Computed values

| Formula | Space group | Case | expt. | Method | Remark | Result |
|---|---|---|---|---|---|---|
| Co3Pt | I4/mmm, No. 139 | - | - | DFT (r2SCAN) | - | volume 12.1 Å³ per atom |
| Fe8Si2B3 | Pmmn, No. 59 | - | - | DFT (r2SCAN) | - | formation energy -0.25 eV per atom |
| TbWO4Br | P-1, No. 2 | - | - | DFT (r2SCAN) | - | hydrostatic bulk modulus 46.5 GPa |
| Cu5Ge | R32, No. 155 | +0.75% uniaxial strain along [11-20] | - | DFT (PBEsol) | - | volume 11.9 Å³ per atom |
| LaAu3S3 | P2/c, No. 13 | - | - | r²SCAN+rVV10 | - | calculated least direct gap 2.10 eV |
| Ag2CrO2(PO4) | C2/m | - | - | DFT (r2SCAN) | - | formation energy -1.57 eV per atom |
| La2Pt3CuSi4 | P-4m2, No. 115 | - | - | DFT (r2SCAN) | - | reflectance (450 nm) 40 %; reflectance (550 nm) 43 %; reflectance (633 nm) 45 %; reflectance (650 nm) 45 % |
| titanium silicon carbide MAX phase | - | (0001) surface plane, Si-terminated, with Ti beneath | Ti3SiC2 (P63/mmc): work function = 5.07 eV | DFT (r2SCAN) | - | work function 5.05 eV |
| Y2PtIn8 | P4/mmm | - | - | DFT (r2SCAN) | - | nearest neighbours (Pt–In) 2.78 Å; nearest neighbours (In–In) 3.03 Å; nearest neighbours (Y–In) 3.23 Å |
| CIN | R3m | - | - | rVV10 | - | electron effective mass 0.92 electron masses |
| ordered Cd0.6Hg0.4S0.2Se0.8 | R3m, No. 160 | - | - | DFT (PBEsol) | without LO-TO splitting | highest zone-center phonon 269 cm⁻¹ |
| ordered LaAu2In0.5Ga1.5 | P-4m2, No. 115 | neutral La self-interstitial (La_i), 30-atom cell | - | DFT (PBEsol) | - | density of states within about 0.4 eV of the Fermi level 0.472 states/eV per atom |